First-principles data

According to r2SCAN+rVV10, orthorhombic RbCsHI3 (Cmcm) has a conventional cell volume (24 atoms) of 1114 Å³.

According to HSE06+D3, hexagonal WSeS (P-6m2) has a conventional cell volume (Z = 2) of 106.8 Å³ and a volume per atom of 17.80 Å³.

At the LDA level, orthorhombic nickel aluminum arsenide Ni2AlAs (Pmn2_1) shows a conventional cell volume (Z = 2) of 100.7 Å³.

According to PBEsol, trigonal ruthenium gold fluoride RuAuF6 (P-31c) has a conventional cell volume (16 atoms) of 233.0 Å³.

At the r2SCAN level, orthorhombic Ba-Sr compound Ba7Sr (Cmmm) shows a conventional cell volume of 1023 Å³ and a number of atoms in the cell of 16.

According to r2SCAN, YPt2Cu (I4/mmm) has a conventional cell volume (8 atoms) of 135.4 Å³.

At the r2SCAN level, monoclinic lanthanum lutetium nickel oxide La2Lu2Ni3O9 (C2/m) shows a conventional cell volume of 396.8 Å³, a number of atoms in the cell of 32 and a volume per atom of 12.40 Å³.

According to HSE06, cubic bismuth gallium oxide Bi3GaO (Pm-3m) has a conventional cell volume (Z = 1) of 120.4 Å³ and a volume per atom of 24.08 Å³.

According to r2SCAN, rhombohedral lithium osmium oxide Li6OsO6 (R-3) has a conventional cell volume (hexagonal axes, Z = 3) of 361.1 Å³.

According to r2SCAN, LuPd2Si (Pnma) has a conventional cell volume (16 atoms) of 270.1 Å³.

According to r2SCAN, InGaTe5 (I-4) has a conventional cell volume of 482.4 Å³ and a number of formula units Z of 2.

According to r2SCAN, MgAl2B6 (P6/mmm) has a conventional cell volume of 77.94 Å³ and a number of formula units Z of 1.